Ca3Cu2Pt2Si4 in Immm, No. 71 | r2SCAN | magnetic moment: 0.00 μB/formula unit
LaO4Ta in P4/nbm, No. 125 | HSE06 | total moment μ_tot: 0.00 μB per formula unit
Ba3F32La8Sb in P1, No. 1 | PBE0 (remark: the magnetic order is undecided) | magnetic moment: 1.00 μB/formula unit
As3Cs5O10 in P41212, No. 92 | r2SCAN+rVV10 | magnetic moment: 0.00 μB per formula unit
Br6CrGd in C2, No. 5 | r2SCAN+U+rVV10 | total magnetic moment: 4.0 μB per formula unit
FeAg3 in Pm-3m | AM05 (remark: not the ground state) | magnetic moment per formula unit: 3.00 μB
Be2CuNa2O4 in C2/m, No. 12 | r2SCAN | total spin moment: 0.00 μB per formula unit
fluorite NpO2 | r2SCAN | net moment: 3.0 μB/formula unit